Calculated properties

B2PSb in No. 115 / DFT-LDA / unit-cell volume 56.32 Å³ / number of formula units Z 1
Ag3ZrSc2 in No. 123 / DFT (PBEsol) / unit-cell volume 115.9 Å³ / number of atoms in the cell 6 / volume per atom 19.31 Å³
LuLaO3 in No. 62 / HSE06 hybrid DFT / unit-cell volume 293.4 Å³ / number of atoms in the cell 20 / volume per atom 14.67 Å³
Al12Mn in No. 204 / MACE-MPA-0 (machine-learned potential) / unit-cell volume (Z = 2) 409.4 Å³
Al7Pd16Sc6 in No. 225 / r2SCAN meta-GGA / unit-cell volume (116 atoms) 1878 Å³ / volume per atom 16.19 Å³
Y3AsSe2 in C2/m / PET-OMAD-S (machine-learned potential) / unit-cell volume 278.5 Å³ / number of atoms in the cell 12
RhNb3 in No. 223 / r2SCAN meta-GGA / unit-cell volume (Z = 2) 136.4 Å³
Cu2La in No. 191 / DFT (PBE) / unit-cell volume 61.44 Å³ / number of atoms in the cell 3